DFT results

W2TiS5Te (Cm) was studied in rev-vdW-DF2, where its volume of the unit cell (18 atoms) equals 354.9 Å³.
Ge4Se5O3 (P1) was studied in PBEsol, where its volume of the unit cell (Z = 1) equals 270.8 Å³.
ordered Sc0.75In0.25N (C2/m) was studied in PBEsol, where its volume of the unit cell (32 atoms) equals 369.6 Å³.
CrTi2O6 (C2/c) was studied in PBE, where its volume of the unit cell equals 407.5 Å³ and its number of atoms in the cell equals 36.
Within r2SCAN, the Rb-Ga-Al-Sn compound Rb2GaAlSn4 (C2) is found to have a volume of the unit cell of 490.7 Å³, a number of formula units Z of 2 and a volume per atom of 30.67 Å³.
CaBeSi (calcium beryllium silicide) (P63/mmc) was studied in PBE, where its volume of the unit cell equals 113.7 Å³ and its number of atoms in the cell equals 6.
Within r2SCAN, Sr2MgZnN (strontium magnesium zinc nitride) (P4/mmm) is found to have a volume of the unit cell (5 atoms) of 120.2 Å³ and a volume per atom of 24.05 Å³.
the Pd-Pt compound PdPt3 (Pm-3m) was studied in RPBE, where its volume of the unit cell (4 atoms) equals 63.08 Å³ and its volume per atom equals 15.77 Å³.
Within PBEsol, Sn2Pb3Si3 (tin lead silicide) (Amm2) is found to have a volume of the unit cell of 493.6 Å³ and a number of atoms in the cell of 16.
C9H16B10N2 (P-1) was studied in r²SCAN+rVV10, where its volume of the unit cell (74 atoms) equals 657.1 Å³.
GaAl4P2Sb3 (Imm2) was studied in HSE06, where its volume of the unit cell equals 508.5 Å³, its number of atoms in the cell equals 20 and its volume per atom equals 25.43 Å³.
K3SbO4 (P2/c) was studied in r²SCANh, where its volume of the unit cell equals 257.1 Å³, its number of atoms in the cell equals 16 and its volume per atom equals 16.07 Å³.
TaW4MoAs6 (tantalum tungsten molybdenum arsenide) (P3m1) was studied in PBEsol, where its volume of the unit cell (12 atoms) equals 204.6 Å³.
Within r2SCAN, Sr2PdAs2 (strontium palladium arsenide) (Immm) is found to have a volume of the unit cell of 250.0 Å³, a number of atoms in the cell of 10 and a volume per atom of 25.00 Å³.
Within AM05, lithium orthotantalate (Li3TaO4) (I-42m) is found to have a volume of the unit cell (Z = 2) of 185.5 Å³ and a volume per atom of 11.59 Å³.
GdI2Br (C2/m) was studied in r²SCAN+rVV10, where its volume of the unit cell (Z = 4) equals 662.1 Å³.